DFT results

Crystal	Symmetry	Functional	Remark	Result
Bi2Sb4O8BrCl	I4/mmm	LDA	-	unit cell volume 513.4 Å³; number of formula units Z 2
AgInTe2	I-42d	SOGGA	-	unit cell volume (16 atoms) 521.2 Å³
BiVO3	P2_1/c, monoclinic	r²SCAN+U	-	unit cell volume 240.2 Å³; number of formula units Z 4
Co2ZrGe2	Fmmm, orthorhombic	GGA-PBEsol	-	unit cell volume (20 atoms) 283.4 Å³; volume per atom 14.17 Å³
MgCd4Se5	I-4, tetragonal	PET-OMAD-S+D3(BJ) (machine-learned potential)	-	unit cell volume 536.9 Å³; number of atoms in the cell 20
ScTi2Ni4Ge4	Immm, orthorhombic	r²SCAN	-	unit cell volume 309.5 Å³; number of formula units Z 2; volume per atom 14.07 Å³
GeP (germanium phosphide)	R3m, rhombohedral	r²SCAN+D3(BJ)	-	unit cell volume (hexagonal axes) 261.1 Å³; number of formula units Z 6
W2Ti	Cmcm	PET-MAD-S 1.6 (machine-learned potential)	-	unit cell volume (12 atoms) 192.8 Å³
FrNa2NbS4	I-42m, tetragonal	r²SCAN+rVV10	-	unit cell volume (16 atoms) 473.0 Å³
ZrMo2Si3C6	P3m1, trigonal	PET-OMat-S (machine-learned potential)	-	unit cell volume (Z = 1) 146.1 Å³; volume per atom 12.18 Å³
MnIr2Al4	R-3m	GGA-PBEsol	-	unit cell volume (hexagonal axes, 21 atoms) 308.5 Å³
YRe2SiC	Cmcm, orthorhombic	GGA-PBE	-	unit cell volume 313.6 Å³; number of atoms in the cell 20; volume per atom 15.68 Å³
TaW	P2/m	EAM (force field)	-	unit cell volume (8 atoms) 134.6 Å³; volume per atom 16.82 Å³
Ti3S5Se	R3	GFN1-xTB (tight binding)	doubtful: it relaxed to a cell whose proportions differ from the given one's by over 8%	unit cell volume (hexagonal axes, 27 atoms) 475.7 Å³
Bi4SeS3Cl4	Pm, monoclinic	r²SCAN+D3(BJ)	-	unit cell volume (Z = 1) 317.4 Å³
GdPd3	Pm-3m	r²SCAN	-	unit cell volume (Z = 1) 69.68 Å³; volume per atom 17.42 Å³
BaLaCuSe3	Pnma	r²SCAN	-	unit cell volume (24 atoms) 675.6 Å³; volume per atom 28.15 Å³
Hg4ZnSe5	R3m, rhombohedral	GGA-PBEsol	-	unit cell volume (hexagonal axes) 826.4 Å³; number of formula units Z 3
In3AlAs4	R3m, rhombohedral	optB88-vdW	-	unit cell volume (hexagonal axes) 679.9 Å³; number of formula units Z 3
YCo9Si4	I4/mcm	r²SCAN	-	unit cell volume 674.8 Å³; number of formula units Z 4
Mg4TiSnO8	P-1, triclinic	rigid-ion Morse (force field)	-	unit cell volume 172.5 Å³; number of formula units Z 1
TaTiNb5Pd	Immm, orthorhombic	GGA-PBEsol	-	unit cell volume 269.7 Å³; number of formula units Z 2; volume per atom 16.86 Å³
Pb2Hg3SeTe4	I4mm	GGA-PBEsol	-	unit cell volume (20 atoms) 580.5 Å³
MgBe3S2Te2	Amm2, orthorhombic	PET-OMAD-S (machine-learned potential)	-	unit cell volume (Z = 2) 320.4 Å³